Simulation summary

formula	space group	system	method	remark	result
monoclinic Bi2F8Sr	#12	-	r2SCAN meta-GGA	-	electron mass (at 3° from the normal to the ab plane) 0.80 m_e; electron mass (along b) 1.4 m_e; electron mass (at 3° from a) 3.3 m_e
C12H10Br2O6	P21/c	-	r2SCAN+rVV10	-	hole mass (along c) 2.1 m_e; hole mass (along b) 13 m_e; hole mass (normal to the bc plane) 43 m_e
orthorhombic Si4TaTi2W	#25	-	SevenNet-l3i5 (machine-learned potential)	-	lowest optical phonon at the zone centre (negative if imaginary) 66.49 cm⁻¹
hexagonal Ga3NO3	#174	-	r2SCAN meta-GGA	-	energy of formation -1.6 eV per atom
tetragonal CuPt2Sn	#139	-	r2SCAN meta-GGA	-	states at the Fermi level per eV per atom of its element (Pt 5d) 0.20; states at the Fermi level per eV per atom of its element (Cu 3d) 0.095; states at the Fermi level per eV per atom of its element (Sn 5s) 0.067; states at the Fermi level per eV per atom of its element (Sn 5p) 0.27
orthorhombic Sc3Si4Y2	#62	-	r2SCAN meta-GGA	-	plasma frequency 1.62 eV; rms Fermi velocity 1.60 ×10⁵ m/s; resistivity times mean free path 33.5 ×10⁻¹⁶ Ω m²; lowest plasma frequency 1.24 eV; highest plasma frequency 1.98 eV; resistivity times mean free path along best axis 23.1 ×10⁻¹⁶ Ω m²
monoclinic CoK2O2	#14	-	HSE06 hybrid DFT	-	computed band gap 3.6 eV
tetragonal AlCaIn	#139	-	DFT (PBEsol)	-	computed band gap 0.0 eV
orthorhombic Cl4SSc4Se3	#42	(001) plane strained biaxially by +2%, remaining dimensions unchanged	r2SCAN+D3(BJ)	-	lowest optical phonon at the zone centre (negative if imaginary) 83.25 cm⁻¹
BaBiSe2F	P4/nmm	+1% uniaxial strain along [110]	HSE06 hybrid DFT	-	computed band gap 1.1 eV
monoclinic CuGeP3Si	#8	evaluated at temperature T = 300 K	r2SCAN meta-GGA	-	frequency below which heat is carried (50%) 55 cm-1; frequency below which heat is carried (90%) 125 cm-1
tetragonal Al5Ti2Y	#139	-	r2SCAN meta-GGA	-	states at the Fermi level per eV per atom of its element (Y 4d) 0.43; states at the Fermi level per eV per atom of its element (Ti 3d) 1.08; states at the Fermi level per eV per atom of its element (Al 3p) 0.16
cubic YB12(110)/cubic La2Hf2O7(110) interface	-	-	r2SCAN+rVV10	this method failed a lab check: work of separation	work of separation 1.36 J/m²
MgAg6Sn	P4/mmm	(201) surface	r2SCAN meta-GGA	-	work function 4.4 eV
trigonal I2Sr2Te	#164	-1% isotropic strain within the (0001) plane	rVV10	-	lowest optical phonon at the zone centre (negative if imaginary) 45.27 cm⁻¹
trigonal HfS5SeZr2	#156	-	r2SCAN+D3(BJ)	-	lowest optical phonon at the zone centre (negative if imaginary) 21.23 cm⁻¹
monoclinic Cl6LaRb3(010) surface	#12	12.0 Å thick film	AM05	-	surface ionization energy 6.6 eV
orthorhombic Al5Au5La2	#47	-	r2SCAN meta-GGA	-	shear modulus 52.7 GPa; Young's modulus 136 GPa; Poisson ratio 0.29; density 9.77 g/cm³; hydrostatic bulk modulus 110 GPa; universal anisotropy index 0.06
CuZn(110) in contact with Mo-terminated SrMoO3(001) (cubic perovskite type)	-	-	r2SCAN+rVV10	-	work of separation 1.58 J/m²; work of adhesion (at most twice the metal's surface energy) 1.58 J/m²; contact angle 91 degrees; spacing 2.42 Å
monoclinic In2Ti5(001) surface	#12	-	r2SCAN meta-GGA	-	work function 3.5 eV
monoclinic C15H17BrN2O4	#4	-	r2SCAN+rVV10	-	hole mass (at 4° from c) 9.6 m_e; hole mass (along b) 11 m_e; hole mass (at 4° from the normal to the bc plane) 22 m_e
rhombohedral ScSe2Tl	#166	-	r2SCAN+rVV10	-	rms displacement at 298 K (Tl, c) 0.156 Å; rms displacement at 298 K (Tl, perpendicular to c) 0.144 Å; rms displacement at 298 K (Sc, c) 0.104 Å; rms displacement at 298 K (Sc, perpendicular to c) 0.088 Å; rms displacement at 298 K (Se, c) 0.099 Å; rms displacement at 298 K (Se, perpendicular to c) 0.090 Å
tetragonal GaMgSr	#129	-	r2SCAN meta-GGA	-	quadrupole coupling size (Mg) 1.23 MHz; highest NQR line (Mg) 0.368 MHz; field gradient Vzz (Ga) 1.30 ×10²¹ V/m²; field gradient's asymmetry (Ga) 0.00; quadrupole coupling size (Ga) 5.37 MHz; highest NQR line (Ga) 2.68 MHz
glassy AgSbSe (atomic ratio Ag:Sb:Se = 5:45:50)	-	-	r2SCAN with HSE06's shift	a learned potential made the glass	refractive index at 1550 nm 3.773